Simulation summary

According to r2SCAN+U, CaMoF6 [P4_2/nnm] has a ρ of 2.86 g/cm3 and an energy above the lowest-energy combination of other phases of -33 meV/atom. According to r2SCAN, YZnAlSi [Pmmm] has a ρ of 4.77 g/cm3, an energy above the lowest-energy combination of other phases of 204 meV/atom, an E_coh per atom of 3.81 eV/atom and a total DOS at the Fermi energy of 0.40 per eV per atom. As measured, ZrTiO4 (orthorhombic, Pbcn) has a density of 5.15 g/cm³ (theoretical density from unit cell). According to PBE, ZrTiO4 [I4_1/amd] has a ρ of 4.48 g/cm3, an energy above the lowest-energy combination of other phases of 78 meV/atom and an E_coh per atom of 7.15 eV/atom. At the r2SCAN level, Li2BeTiO4 [I-4] shows a ρ of 2.88 g/cm3 and an E_coh per atom of 5.69 eV/atom. At the r2SCAN level, NaSbAsF7 [P1] shows a ρ of 3.67 g/cm3, an energy above the lowest-energy combination of other phases of 20 meV/atom and an E_coh per atom of 3.77 eV/atom. According to r2SCAN, LiGaSiO4 [I212121] has a ρ of 3.80 g/cm3 and an E_coh per atom of 5.47 eV/atom. According to r2SCAN+U, MnCr2O7 [R-3] has a ρ of 2.71 g/cm3. At the r2SCAN level, Li5Ge2 [R-3m] shows a ρ of 2.89 g/cm3, an energy above the lowest-energy combination of other phases of 0 meV/atom, an E_coh per atom of 2.62 eV/atom and a total DOS at the Fermi energy of 0.14 per eV per atom. At the r2SCAN+rVV10 level, Cs3LaSb2 [Ibam] shows a ρ of 4.16 g/cm3, an energy above the lowest-energy combination of other phases of 67 meV/atom and an E_coh per atom of 2.85 eV/atom. At the r2SCAN+D4 level, POCl3 [Pnma] shows a ρ of 2.11 g/cm3 and an energy above the lowest-energy combination of other phases of -82 meV/atom. According to r2SCAN, ScAl [Cmcm] has a ρ of 2.97 g/cm3, an energy above the lowest-energy combination of other phases of 39 meV/atom, an E_coh per atom of 4.25 eV/atom and a total DOS at the Fermi energy of 0.64 per eV per atom. At the PBEsol level, LiSbF4 [P2_1] shows a ρ of 3.79 g/cm3. According to r2SCAN, ZrCo4Pt [F-43m] has a ρ of 11.04 g/cm3, an energy above the lowest-energy combination of other phases of 80 meV/atom, an E_coh per atom of 5.37 eV/atom and a total DOS at the Fermi energy of 1.18 per eV per atom. According to r2SCAN, Fe2Co2Ir3Pd [R3m] has a ρ of 14.11 g/cm3, an energy above the lowest-energy combination of other phases of 130 meV/atom, an E_coh per atom of 5.53 eV/atom and a total DOS at the Fermi energy of 0.70 per eV per atom. At the PBEsol level, MgZnSe2 [P-4m2] shows a ρ of 4.241 g/cm3, a ⟨d_NN⟩ of 2.483 Å, a mean Zn–neighbor distance (4 nearest neighbors) of 2.459 Å and a mean Mg–neighbor distance (4 nearest neighbors) of 2.555 Å. In experiments on Mn2(SO4)3 (hexagonal, R-3), the density is 3.24 g/cm³. At the r2SCAN+U level, Mn2(SO4)3 [P1] shows a ρ of 3.03 g/cm3.